Simulation summary

HSE06+D3 predicts that A15 Nb3Au has a unit-cell volume (Z = 2) of 134.6 Å³.

r2SCAN meta-GGA gives tetragonal Ta2CrRu (No. 123) a unit-cell volume (4 atoms) of 60.68 Å³.

r2SCAN meta-GGA predicts that tetragonal Sr2Au3AlSi4 (No. 115) has a unit-cell volume of 197.9 Å³ and a number of atoms in the cell of 10.

r2SCAN meta-GGA predicts that orthorhombic CoRh2Te2Se2 (No. 74) has a unit-cell volume of 572.5 Å³, a number of atoms in the cell of 28 and a volume per atom of 20.45 Å³.

PET-OMat-S (machine-learned potential) predicts that monoclinic InGa2AsP2 (No. 9) has a unit-cell volume (Z = 4) of 564.1 Å³.

r2SCAN meta-GGA gives zinc-blende GaN a unit-cell volume (Z = 4) of 91.54 Å³.

r2SCAN meta-GGA predicts that monoclinic AlHfO2N (No. 12) has a unit-cell volume of 234.6 Å³, a number of atoms in the cell of 20 and a volume per atom of 11.73 Å³.

SG4 predicts that monoclinic Cu2Al (No. 12) has a unit-cell volume of 149.4 Å³ and a number of atoms in the cell of 12.

PET-MAD-S 1.6 (machine-learned potential) gives hexagonal Cu3Ag (No. 187) a unit-cell volume of 52.55 Å³, a number of formula units Z of 1 and a volume per atom of 13.14 Å³.

MACE-MPA-0 (a learned potential that was trained on PBE), at its own relaxed structure and not DFT's predicts that B2 LuIr (Pm-3m) has a unit-cell volume of 37.76 Å³ and a number of formula units Z of 1.

GGA-PBEsol gives rhombohedral Li2ZrSeO6 (No. 146) a unit-cell volume (hexagonal axes) of 296.2 Å³ and a number of atoms in the cell of 30.

r2SCAN meta-GGA predicts that monoclinic AlNbO4 has a unit-cell volume of 282.0 Å³ and a number of atoms in the cell of 24.

GGA-PBE predicts that palmierite-type Ba3Nb2O8 has a unit-cell volume (hexagonal axes) of 698.9 Å³ and a number of atoms in the cell of 39.

MACE-MPA-0 (machine-learned potential) predicts that MoCu2 (I4/mmm) has a unit-cell volume (Z = 2) of 79.89 Å³ and a volume per atom of 13.31 Å³.

r2SCAN meta-GGA predicts that orthorhombic Hf2NbTa2C5 (No. 44) has a unit-cell volume (Z = 2) of 232.7 Å³ and a volume per atom of 11.63 Å³.

MACE-MPA-0 (machine-learned potential) gives PtCo2Ni2Si10 (R3m) a unit-cell volume (hexagonal axes) of 620.2 Å³ and a number of atoms in the cell of 45.

r2SCAN meta-GGA gives tetragonal CoO2 (No. 122) a unit-cell volume of 225.8 Å³, a number of formula units Z of 4 and a volume per atom of 18.82 Å³.

r2SCAN meta-GGA gives Cs2Pb2O3 (R-3m) a unit-cell volume (hexagonal axes) of 574.9 Å³, a number of formula units Z of 3 and a volume per atom of 27.38 Å³.

HISS predicts that Cd2Sn2As2BiSb (C2) has a unit-cell volume of 504.0 Å³ and a number of formula units Z of 2.

PET-MAD-S 1.6 (machine-learned potential) predicts that cubic Au3La (No. 225) has a unit-cell volume of 354.6 Å³ and a number of atoms in the cell of 16.

DFT-LDA predicts that orthorhombic CsPbSnBr5 (No. 69) has a unit-cell volume of 1982 Å³ and a number of atoms in the cell of 64.

r2SCANh gives n = 2 Ruddlesden–Popper Sr3Ti2O7 a unit-cell volume of 307.4 Å³ and a number of formula units Z of 2.

HSEsol gives trigonal ZnHgSSe (No. 156) a unit-cell volume of 94.73 Å³ and a number of formula units Z of 1.

MACE-MPA-0 (machine-learned potential) predicts that trigonal In2AlAs2Sb (No. 164) has a unit-cell volume (6 atoms) of 141.0 Å³.

r2SCAN+rVV10 gives hexagonal Ba2EuI6 (No. 189) a unit-cell volume of 353.7 Å³ and a number of formula units Z of 1.

GGA-PBEsol predicts that monoclinic HfTi3O8 (No. 12) has a unit-cell volume of 260.3 Å³, a number of formula units Z of 2 and a volume per atom of 10.85 Å³.

PET-OMat-S (machine-learned potential) predicts that orthorhombic Mn3Co4Al (No. 69) has a unit-cell volume of 368.7 Å³ and a number of formula units Z of 4.

r2SCAN meta-GGA gives RhBO3 (P21/m) a unit-cell volume of 97.40 Å³, a number of formula units Z of 2 and a volume per atom of 9.740 Å³.

SevenNet-l3i5 (machine-learned potential) gives tetragonal WPt4 (No. 87) a unit-cell volume (10 atoms) of 155.2 Å³.

r2SCAN+rVV10+SOC gives tetragonal La2Rh4NiPdB2 (No. 139) a unit-cell volume (Z = 2) of 302.6 Å³ and a volume per atom of 15.13 Å³.

PET-OMat-S (machine-learned potential) gives Heusler VFe2Al a unit-cell volume (Z = 4) of 185.4 Å³ and a volume per atom of 11.59 Å³.

r2SCAN meta-GGA gives orthorhombic ScInO3 (No. 62) a unit-cell volume of 239.0 Å³ and a number of formula units Z of 4.